AgI₂Br₂ (space group R3̄m); r²SCAN; CIE 1976 a,b chroma 3; CIELAB lightness 57; a* 0.00; CIE b* -3; minimum plasma energy over polarizations 2.13 eV
Pd₃Si (space group I4/mcm), wavelength: 633, thickness: 10; GGA-PBEsol; CIE 1976 a,b chroma 6; integrated solar absorptance A_sol of an optically flat surface 39 %; light transmittance τv of a layer of thickness 10 nm under daylight illumination 19 %; width of the photon-energy range with indefinite permittivity 0.00 eV; polarization-dependent reflectance difference (633 nm) 1 points; volume-normalized absorption cross-section of a small spherical particle in water, averaged over λ = 400–700 nm 14.7 μm² per μm³